Computed values

We ran PET-OMat-S (machine-learned potential) on rutile nickel difluoride and found that its volume of the unit cell is 69.05 Å³ and its number of formula units Z is 2. We ran r2SCAN meta-GGA on O6 Pb2 Sb1 Y1 (C2/c, monoclinic) and found that its volume of the unit cell (Z = 4) is 579.6 Å³. We ran r2SCAN meta-GGA on Mn1 Se5 Zn4 (Cm, monoclinic) and found that its volume of the unit cell (20 atoms) is 463.8 Å³ and its volume per atom is 23.19 Å³. We ran DFT (PBEsol) on Fe1 N2 Pb2 (I4/mmm, tetragonal) and found that its volume of the unit cell is 167.6 Å³ and its number of atoms in the cell is 10. We ran rev-vdW-DF2 on Bi2 Ga3 Sb1 Se6 Te3 (P31m, trigonal) and found that its volume of the unit cell (Z = 1) is 403.2 Å³ and its volume per atom is 26.88 Å³. When Fr3Am(PO4)2 (P-3m1) is calculated with r2SCAN meta-GGA, the volume of the unit cell is 267.0 Å³ and the number of atoms in the cell is 14. We ran r2SCAN meta-GGA on zirconium germanate (Cmmm, orthorhombic) and found that its volume of the unit cell is 133.4 Å³, its number of atoms in the cell is 12 and its volume per atom is 11.11 Å³. We ran r2SCAN meta-GGA on t-tellurium and found that its volume of the unit cell is 108.4 Å³ and its number of atoms in the cell is 3.